Calculated properties

formula; symmetry; case; theory; remark; result
Sr2CoGa3; #194; -; r2SCAN meta-GGA; -; "field gradient Vzz (Sr) 4.21 ×10²¹ V/m²; field gradient's asymmetry (Sr) 0.01; quadrupole coupling size (Sr) 31.1 MHz; highest NQR line (Sr) 5.18 MHz; field gradient Vzz (Co) -3.46 ×10²¹ V/m²; field gradient's asymmetry (Co) 0.11"
MgSnN2; #122; O at the N position, in equilibrium with the host's decomposition products; r2SCAN with HSE06 band edges; -; formation energy with Fermi level at valence band top (charge 0) 1.66 eV
ZnSn(SO4)3; #161; -; r2SCAN meta-GGA; -; density 3.36 g/cm³
ZnAlAsS; R3m; C on As's site; DD-RSH-CAM; -; "transition level above valence band (0/-1) 0.08 eV; transition level below conduction band (0/-1) 2.57 eV"
YSc3In2N6; Pm; Sn substituting for In (site 2 of 2), 1 in 4; HSE06 hybrid DFT; doubtful: it includes the strain energy of another functional's geometry; substitution energy 1.20 eV
Ca2YCu2Al7; R-3m; -; r2SCAN meta-GGA; -; "elastic constant (C11) 145 GPa; elastic constant (C12) 39.9 GPa; elastic constant (C13) 44.2 GPa; elastic constant (C33) 160 GPa; elastic constant (C44) 62.4 GPa; elastic constant (C14) -3.2 GPa"
CoIr6Zn; C2/m; -; r2SCAN meta-GGA; -; bulk modulus 311 GPa
Li3CoMnO5; C2/m; -; HSE06 hybrid DFT; -; computed least direct gap 3.75 eV
Ruddlesden-Popper Ba2SnO4; -; 3 GPa; DFT (PBEsol); -; electron effective mass 0.39 electron masses
Cu2Al2SeS3; C2; S vacancy, site 4c at 0.25 0.27 0.74; r2SCAN with HSE06 band edges; further charges may be stable; "zero phonon line (hole capture at charge -1) 2.08 eV; relaxation energy (hole capture at charge -1) 0.28 eV; mean phonon energy (hole capture at charge -1) 29 meV; lower bound on the Huang Rhys factor (hole capture at charge -1) 9.7; classical barrier to nonradiative capture (hole capture at charge -1) 2.89 eV; emission peak if radiative (hole capture at charge -1) 1.80 eV"
KBaPO4; Pnma; at 300 K; r2SCAN meta-GGA; -; cubic forces at classical thermal displacements percent of harmonic 14
layered LiCoO2; R-3m; +3.6% uniaxial strain along [1-100], other dimensions held; SCAN+rVV10; -; "energy relative to the unstrained cell 12.40 meV/atom; uniaxial stress, positive in tension 14.24 GPa"